DFT-PBEsol run on Nb1 O16 Ta3 Y4 (C2) finished: unit cell volume = 580.0 Å³, number of formula units Z = 2